First-principles data

1. Ca [Im-3m, cubic]: PBE unit cell volume (2 atoms) 81.43 Å³, volume per atom 40.71 Å³
2. B2 ScPt [Pm-3m]: PET-OMat-S (machine-learned potential) unit cell volume 36.16 Å³, number of atoms in the cell 2, volume per atom 18.08 Å³
3. anatase TiO2 [I4_1/amd, tetragonal]: Buckingham (force field) unit cell volume (12 atoms) 136.0 Å³, volume per atom 11.34 Å³
4. PdNi3 [P4/mmm]: MEAM (force field) unit cell volume 96.35 Å³, number of atoms in the cell 8